Simulation summary

monoclinic Br6Cs3Np (No. 14) was studied in r²SCAN+rVV10, where its distance to the next valence band of its spin equals 0.00 eV and its distance to the valence top of the other spin equals 2.22 eV. tetragonal Ba2ClCu2O8Pb2Ta (No. 123) was studied in r2SCAN meta-GGA, where its distance to the next valence band of its spin equals 0.00 eV. monoclinic Ca2InIrO6 (No. 14) was studied in r2SCAN meta-GGA, where its distance to the next valence band of its spin equals 0.07 eV. tetragonal Cl10K3NRe2 (No. 139) was studied in r²SCAN+rVV10, where its distance to the next valence band of its spin equals 0.00 eV. KNa2PtO2 (Pnnm) was studied in r2SCAN meta-GGA, where its distance to the next valence band of its spin equals 0.25 eV. BaLaZnRuO6 (P1) was studied in r2SCAN meta-GGA, where its distance to the next valence band of its spin equals 0.01 eV. CaNiH3BP2O10 (C2/c) was studied in r²SCAN+U, where its distance to the next valence band of its spin equals 0.00 eV. Within r²SCAN+U, MnAl2TiO6 (R3) is found to have a distance to the next valence band of its spin of 0.00 eV. Within r2SCAN meta-GGA, tetragonal As2CoGd2O2Zn (No. 115) is found to have a distance to the next valence band of its spin of 0.27 eV. trigonal ordered Rb1.5Na0.5OsO4 (No. 164) was studied in r2SCAN meta-GGA, where its distance to the next valence band of its spin equals 0.00 eV. Within r²SCAN+rVV10, monoclinic Cl6HgOs (No. 15) is found to have a distance to the next valence band of its spin of 0.39 eV. Within r²SCAN+U, MnIn2SnO6 (R-3) is found to have a distance to the next valence band of its spin of 0.00 eV. CsDyMnS3 (Cmcm) was studied in r²SCAN+rVV10, where its distance to the next valence band of its spin equals 0.00 eV. Within r2SCAN meta-GGA, K2TeF7 (C2/c) is found to have a distance to the next valence band of its spin of 2.50 eV. hexagonal CmHAt2 (No. 194) was studied in r²SCAN+rVV10, where its distance to the next valence band of its spin equals 0.07 eV. Within r²SCAN+rVV10, monoclinic AgNa3Te6U2 (No. 12) is found to have a distance to the next valence band of its spin of 0.00 eV. Within r2SCAN meta-GGA, Rb2Cu(CO3)2 (C2/m) is found to have a distance to the next valence band of its spin of 0.20 eV. rhombohedral Cm2SeF4 (No. 166) was studied in r2SCAN meta-GGA, where its distance to the next valence band of its spin equals 0.00 eV. Within r²SCAN+rVV10, monoclinic CeLa2Rb3S6 (No. 12) is found to have a distance to the next valence band of its spin of 2.04 eV and a distance to the valence top of the other spin of 2.02 eV. LaCrTe3 (Pnma) was studied in r²SCAN+rVV10, where its distance to the next valence band of its spin equals 0.00 eV. monoclinic MoO6TaZn2 (No. 11) was studied in r²SCAN+U, where its distance to the next valence band of its spin equals 0.00 eV. Within r²SCAN+U, tetragonal FeO6TaTi (No. 102) is found to have a distance to the next valence band of its spin of 0.18 eV. rhombohedral Ag2Br6NaPu (No. 148) was studied in r²SCAN+rVV10, where its distance to the next valence band of its spin equals 0.17 eV and its distance to the valence top of the other spin equals 0.77 eV. Within r2SCAN meta-GGA, La2CrO2Se2 (P-1) is found to have a distance to the next valence band of its spin of 0.78 eV. monoclinic CCaCl2EuN2 (No. 8) was studied in r2SCAN meta-GGA, where its distance to the next valence band of its spin equals 0.00 eV. Within r²SCAN+rVV10, tetragonal Br4Cl2Rb2Tc (No. 139) is found to have a distance to the next valence band of its spin of 0.00 eV. MnUI6 (P-31m) was studied in r²SCAN+U+rVV10, where its distance to the next valence band of its spin equals 0.07 eV. rhombohedral Br9Cs3HgMn2 (No. 160) was studied in r²SCAN+U+rVV10, where its distance to the next valence band of its spin equals 0.09 eV. monoclinic Br2CoFRb (No. 11) was studied in r²SCAN+U+rVV10, where its distance to the next valence band of its spin equals 0.01 eV. Within r2SCAN meta-GGA, monoclinic CuF2 (No. 14) is found to have a distance to the next valence band of its spin of 0.15 eV. monoclinic Ca2HfMoO6 (No. 14) was studied in r²SCAN+U, where its distance to the next valence band of its spin equals 0.00 eV. orthorhombic GdO3Rh (No. 62) was studied in r2SCAN meta-GGA, where its distance to the next valence band of its spin equals 0.12 eV.